Computed values

At the GW (G0W0@r²SCAN) level, Zn3(AsO4)2·8H2O [C2/m] shows a theoretical minimum direct band gap of 6.84 eV, a Z factor at the valence band edge of 0.80, a Z(CBM) of 0.85, a theoretical band gap including spin-orbit coupling of 6.65 eV and a theoretical direct gap Eg,dir with spin-orbit coupling included of 6.84 eV. At the r2SCAN level, GaAl6BN8 [P-4m2] shows a min. optical phonon freq. at Γ (imag. as negative) of 204.0 cm^-1, a κl,avg (300 K) of 64.40 W/(m K), a lattice contribution to the thermal conductivity normal to the c axis at 300 K of 64.99 W/(m K), a c-axis κ_lat at 300 K of 63.20 W/(m K) and an average κL at 300 K (isotopically pure) of 66.12 W/(m K). According to HSE06 + spin-orbit coupling, hole-type charge carriers in monoclinic LaSbF8 [P21/m, no. 11] (remark: The holes are so heavy that they may hop rather than move in bands, which the calculation assumes) has a 900 K Seebeck coefficient when doped to 1e+18 carriers per cubic centimeter of 866 μV K⁻¹, a 900 K Seebeck coefficient when doped to 1e+19 carriers per cubic centimeter of 668 μV K⁻¹, a 900 K Seebeck coefficient when doped to 1e+20 carriers per cubic centimeter of 470 μV K⁻¹ and a 900 K Seebeck coefficient when doped to 1e+21 carriers per cubic centimeter of 271 μV K⁻¹. According to r²SCAN+rVV10 shifted to the HSE06 gap, monoclinic K4EuGe2Se6 [C2, no. 5] has a theoretical E_onset − Eg of 0.18 eV, a direct-transition absorption onset at α = 10 × 10⁴ cm⁻¹ of 2.97 eV, a direct optical absorption coefficient α at λ = 589 nm of 0.043 per μm and a limiting efficiency of a 0.5-micrometre-thick solar cell based on the direct absorption spectrum of 14.8 %. At the r²SCAN+rVV10 level, rhombohedral SrCaY4S8 [R3m, no. 160] shows a root-mean-square displacement of strontium along the c axis at 298 K of 0.099 Å, a u_rms of Sr perpendicular to c at 298 K of 0.127 Å, a root-mean-square displacement of calcium along the c axis at 298 K of 0.115 Å, a u_rms of Ca perpendicular to c at 298 K of 0.113 Å, a root-mean-square displacement of yttrium along the c axis at 298 K of 0.111 Å and a u_rms of Y perpendicular to c at 298 K of 0.102 Å. According to r²SCAN+rVV10, C17H17N3Zn [C2/c] has a theoretical E_gap of 1.85 eV. At the r2SCAN level, rhombohedral PuZrAs2 [R-3m, no. 166] shows a total solar absorptance of an opaque surface of 51 %, a luminous transmittance of a 10 nm thick film of 35 %, a hyperbolic spectral bandwidth Δ(ħω) of 0.00 eV and an average interband dielectric loss factor ε″ over the 800–2500 nm band of 34. At the HSE06 level, monoclinic Rb4Te3Se [Pm, no. 6] (ε_biax = +3% in the (001) plane) shows an electron effective mass of 0.65 m0. At the HISS level, TaAsO [P21/c] (remark: doubtful) shows a theoretical Eg (direct) of 0.762 eV. At the r²SCAN+U+rVV10 level, tetragonal MnInBr2F [P4/mmm, no. 123] shows a me* (DOS) of 0.24 m0, a Nc at 300 K of 3e+18 per cm³, a separation between the lowest conduction band and the next one of the same spin of 1.30 eV, a hole effective mass of 0.38 m0, a mh* (DOS) of 0.37 m0 and an effective valence band density of states (300 K) of 5.6e+18 per cm³. According to r²SCAN+rVV10, monoclinic Rb3Lu2Sc7Te12 [C2/m, no. 12] has a theoretical E_gap of 0.00 eV. At the r2SCAN level, monoclinic Na3PtF7 [Cm, no. 8] shows an energy above the convex hull of 59 meV per atom, a crystal binding energy relative to isolated atoms of 3.73 eV/atom, a ρ of 4.41 g/cm³ and a SOC-corrected formation energy of -2.377 eV/atom.